Computed values

When tetragonal Zr₂Ru₅ZnB₂ [P4/mbm] is calculated with r²SCAN, the 2p orbital population per B atom (occupied states) is 2.4 and the centre of gravity of the occupied B 2p states with respect to the Fermi energy is -3.94 eV.

We ran r²SCAN on YCu3Te3 [R-3] and found that its 4d orbital population per Y atom (occupied states) is 2.0, its 3d orbital population per Cu atom (occupied states) is 9.8, its occupied Cu 3d band centre relative to the VBM is -2.70 eV, its 5s orbital population per Te atom (occupied states) is 1.7, its occupied Te 5s band centre relative to the VBM is -12.04 eV and its 5p orbital population per Te atom (occupied states) is 4.7.

We ran r²SCAN+rVV10 on monoclinic Cs₃VO₃Se [P2₁/m] and found that its 4p orbital population per Se atom (occupied states) is 5.1 and its occupied Se 4p band centre relative to the VBM is -0.67 eV.

We ran r²SCAN on tetragonal RhPdGa₂ [P4/mmm] and found that its 4p orbital population per Ga atom (occupied states) is 2.1 and its centre of gravity of the occupied Ga 4p states with respect to the Fermi energy is -4.78 eV.

When monoclinic NpV₂PoO₈ [Cm] is calculated with r²SCAN+U, the 6d orbital population per Np atom (occupied states) is 1.2, the occupied Np 6d band centre relative to the VBM is -5.39 eV, the 5f orbital population per Np atom (occupied states) is 4.0, the occupied Np 5f band centre relative to the VBM is -0.51 eV, the 3d orbital population per V atom (occupied states) is 3.0 and the occupied V 3d band centre relative to the VBM is -5.07 eV.

When orthorhombic Ba₈MgIn₂ [Immm] is calculated with r²SCAN, the 5p orbital population per Ba atom (occupied states) is 6.0, the centre of gravity of the occupied Ba 5p states with respect to the Fermi energy is -14.55 eV, the 5s orbital population per In atom (occupied states) is 1.7, the centre of gravity of the occupied In 5s states with respect to the Fermi energy is -4.84 eV, the 5p orbital population per In atom (occupied states) is 3.6 and the centre of gravity of the occupied In 5p states with respect to the Fermi energy is -0.80 eV.

When C28H24CoN18 [P-1] is calculated with r²SCAN+rVV10, the 1s orbital population per H atom (occupied states) is 0.7 and the occupied H 1s band centre relative to the VBM is -6.95 eV.

When UAsTe [I4/mmm] is calculated with r²SCAN, the 6d orbital population per U atom (occupied states) is 2.5, the 5f orbital population per U atom (occupied states) is 3.0, the centre of gravity of the occupied U 5f states with respect to the Fermi energy is -0.60 eV, the 4s orbital population per As atom (occupied states) is 1.6, the centre of gravity of the occupied As 4s states with respect to the Fermi energy is -10.77 eV and the 4p orbital population per As atom (occupied states) is 3.2.

We ran r²SCAN on hexagonal Zr₃PdCu₂Al₃ [P-62m] and found that its 4d orbital population per Zr atom (occupied states) is 3.1, its centre of gravity of the occupied Zr 4d states with respect to the Fermi energy is -1.89 eV, its 4d orbital population per Pd atom (occupied states) is 9.2, its centre of gravity of the occupied Pd 4d states with respect to the Fermi energy is -4.26 eV, its 3d orbital population per Cu atom (occupied states) is 9.6 and its centre of gravity of the occupied Cu 3d states with respect to the Fermi energy is -3.49 eV.

We ran r²SCAN on orthorhombic FePd₁₄Pt [Amm2] and found that its 3d orbital population per Fe atom (occupied states) is 6.3, its centre of gravity of the occupied Fe 3d states with respect to the Fermi energy is -4.07 eV, its 4d orbital population per Pd atom (occupied states) is 9.3, its centre of gravity of the occupied Pd 4d states with respect to the Fermi energy is -2.64 eV, its 5d orbital population per Pt atom (occupied states) is 9.0 and its centre of gravity of the occupied Pt 5d states with respect to the Fermi energy is -3.21 eV.

We ran r²SCAN+U on cubic NiZrF₆ [Fm-3m] and found that its 3d orbital population per Ni atom (occupied states) is 8.1, its occupied Ni 3d band centre relative to the VBM is -1.29 eV, its 4d orbital population per Zr atom (occupied states) is 1.5, its occupied Zr 4d band centre relative to the VBM is -3.72 eV, its 2p orbital population per F atom (occupied states) is 5.6 and its occupied F 2p band centre relative to the VBM is -2.78 eV.

When monoclinic LiPbPuO₅ [C2/c] is calculated with r²SCAN+U, the 5f orbital population per Pu atom (occupied states) is 4.7, the occupied Pu 5f band centre relative to the VBM is -1.88 eV, the 2p orbital population per O atom (occupied states) is 4.6 and the occupied O 2p band centre relative to the VBM is -2.19 eV.